Calculated properties

La2Au2Ga (P4/mbm)
functional: r²SCAN
ε″ (interband, 3 eV): 11
ε″ (interband, 5 eV): 4.9

La$_{2}$Cu$_{4}$ZnGe$_{3}$ (P$\bar{4}$m2)
functional: r²SCAN
ε″ (interband, 0.5 eV): 77
ε″ (interband, 0.75 eV): 38
ε″ (interband, 1 eV): 25
ε″ (interband, 1.25 eV): 19
ε″ (interband, 1.5 eV): 14
ε″ (interband, 2 eV): 14